Simulation summary

We ran DFT-PBEsol on ZnAgZr (P-6m2) and found that its DOS near E<sub>F</sub> (about ±0.4 eV) is 0.522 states/eV per atom.
When RuV<sub>3</sub>Zr<sub>2</sub> (P6<sub>3</sub>/mmc) is calculated with BLYP, the DOS near E<sub>F</sub> (about ±0.4 eV) is 1.082 states/eV per atom.
When Sc6SiGeC2 (Fm-3m) is calculated with DFT-r2SCAN, the DOS near E<sub>F</sub> (about ±0.4 eV) is 0.427 states/eV per atom, the maximum zone-centre vibrational frequency of the computational cell is 583.5 cm⁻¹ and the energy relative to the composition-weighted average of Sc<sub>3</sub>SiC and Sc<sub>3</sub>GeC in their Pm-3m forms is -0.015 meV/atom.
When a neutral In vacancy (next to 6 Pt) in La2Pt3NiIn2 (P3m1) (32-atom cell) is calculated with HSE12s, the DOS near E<sub>F</sub> (about ±0.4 eV) is 0.425 states/eV per atom.
We ran vdW-DF3-opt2 on a Vac<sub>S</sub><sup>×</sup> center (site 3 of 6) in Pt<sub>3</sub>Nb<sub>2</sub>S<sub>6</sub>Se<sub>4</sub> (P3m1) (45-atom cell) and found that its DOS near E<sub>F</sub> (about ±0.4 eV) is 0.387 states/eV per atom.
We ran r2SCAN+D3(BJ) on NiSr<sub>2</sub>O<sub>2</sub>Br<sub>2</sub> (I4/mmm) (no spin) and found that its DOS near E<sub>F</sub> (about ±0.4 eV) is 0.545 states/eV per atom.
We ran r2SCAN+SOC on a Sb<sub>Nb</sub> center in NiAs-type niobium monosulfide (1 in 24) and found that its DOS near E<sub>F</sub> (about ±0.4 eV) is 0.606 states/eV per atom.
When a neutral Sc-on-Ni antisite in MgScNi4 (F-43m) (24-atom cell) is calculated with revTPSS, the DOS near E<sub>F</sub> (about ±0.4 eV) is 0.713 states/eV per atom.
We ran vdW-DF2 on Ba2InReO6 (Fm-3m) and found that its DOS near E<sub>F</sub> (about ±0.4 eV) is 0.348 states/eV per atom, its spin polarisation in the vicinity of the Fermi level is 92.64 % and its largest local spin magnetic moment μ<sub>spin</sub> is 1.484 Bohr magnetons.
When Nb<sub>2</sub>AsP (Cm) (+3% uniaxial strain along [001]) is calculated with DFT-r2SCAN, the DOS near E<sub>F</sub> (about ±0.4 eV) is 0.255 states/eV per atom, the strain energy per atom is 10.14 meV/atom and the uniaxial tensile stress (negative in compression) is 6.485 GPa.
We ran r2SCAN+D3(BJ) on a Ge<sub>i</sub><sup>×</sup> center in Al<sub>2</sub>La<sub>2</sub>Ge (Cmcm) (30-atom cell) and found that its DOS near E<sub>F</sub> (about ±0.4 eV) is 0.547 states/eV per atom.
When MnAl (Pm-3m) is calculated with BLYP, the DOS near E<sub>F</sub> (about ±0.4 eV) is 1.168 states/eV per atom, the spin polarisation in the vicinity of the Fermi level is -50.84 % and the largest local spin magnetic moment μ<sub>spin</sub> is 2.038 Bohr magnetons. In experiments on MnAl (τ, P4/mmm), the ordered moment is 1.94 μB (for Mn).